Measurements on SrHAsO4(H2O) (phase not stated) find a density of 3.606 g/cm³ (288 K). SrHAsO4·H2O in Pbca, No. 61 was studied in DFT-r2SCAN, where its modulus of rigidity (G) equals 25.4 GPa, its tensile modulus equals 66.3 GPa, its ν equals 0.30, its mass density equals 3.64 g cm⁻³, its bulk modulus equals 55.3 GPa and its universal anisotropy factor AU equals 0.38.
Bi3SiZr5 in P6_3/mcm, No. 193 was studied in DFT-r2SCAN, where its plasma frequency ωp equals 2.35 eV, its Fermi-surface rms average of vF equals 3.18 ×10⁵ m/s, its ρλ equals 31.8 ×10⁻¹⁶ Ω m², its minimum unscreened plasma frequency equals 1.95 eV, its highest plasma frequency ωp in any direction equals 2.98 eV and its figure of merit ρλ along the optimal transport axis equals 20.7 ×10⁻¹⁶ Ω m².
Within r2SCAN+U, Cr3O24P6W in P1, No. 1 is found to have a magnitude of the Cr spin magnetic moment with spin-orbit coupling of 1.77 μB and a total spin mag. moment incl. SO coupling of 6.00 μB per formula unit.
Cl6CrLiSn in P-31c, No. 163 was studied in r2SCAN+U shifted to the HSE06 gap, where its calculated offset of the absorption onset above the band gap equals 0.13 eV, its lowest photon energy with direct absorption coefficient α_dir ≥ 10 μm⁻¹ equals 2.78 eV, its α_direct at λ = 589 nm equals 0.00 per μm and its maximum theoretical PV efficiency for a 0.5-micrometer-thick absorber (direct absorption only) equals 12.0 %.
Cu3NbSTe3 in R3m, No. 160 was studied in HSE06 with spin–orbit coupling, where its ratio of a-axis electrical conductivity to relaxation time at 900 K without doping equals 0.0017 ×10¹⁸ per Ω m s and its conductivity-to-relaxation-time ratio (undoped, c direction, 900 K) equals 0.0012 ×10¹⁸ per Ω m s.
Within DFT-r2SCAN, Cu2ScSi3 in C2/m, No. 12 is found to have a minimum Cu–Si interatomic distance of 2.25 Å and a minimum Sc–Cu interatomic distance of 2.86 Å.
Br6In2SnSr in R3, No. 146 was studied in r2SCAN+rVV10, where its mean Sr Bader volume equals 20.0 Å3, its mean In Bader volume equals 35.0 Å3, its mean Sn Bader volume equals 25.0 Å3 and its mean Br Bader volume equals 41.0 Å3.
Within r2SCAN+rVV10, Ge22Sn12Te66 glass (remark: a learned potential made the glass) is found to have a ρ of 5.68 g cm⁻³.
Within DFT-HSE06, K2Mg2O7Si2 in P-31m, No. 162 is found to have a heat of formation of -2.7 eV/atom.
Within r2SCAN+U, Eu4Ir in I4_1/amd, No. 141 is found to have an average europium spin moment with its induced spin polarisation included of 7.33 μB.
Au2K2S4Sn in P-1, No. 2 was studied in r2SCAN and r2SCAN+rVV10, where its highest infrared-active longitudinal optical mode frequency equals 372 1/cm.
Within DFT-r2SCAN, GaRu3Y3 in Cmcm, No. 63 is found to have a width of the energy range where the principal components of Re ε differ in sign of 0.00 eV and an absorptive part ε2 of the interband dielectric function averaged from 800 to 2500 nm of 38.
CuLa2Zn in P4/mmm, No. 123 was studied in DFT-r2SCAN, where its maximum ρλ over the transport axes equals 14.9 ×10⁻¹⁶ Ω m².
Cl2F4KTa in P4_2/mcm, No. 132 was studied in DFT-HSE06, where its calculated minimum vertical gap between the valence and conduction bands equals 5.80 eV, its calculated band gap with SOC equals 5.66 eV and its calculated SOC-corrected minimum direct gap equals 5.72 eV.
LaO8Pu2U in Pmmm, No. 47 was studied in DFT-r2SCAN, where its calculated band gap with SOC equals 0.00 eV.
MnNi3Sb3Zr2 in Imm2, No. 44 was studied in DFT-r2SCAN, where its calculated band gap Eg equals 0.0 eV.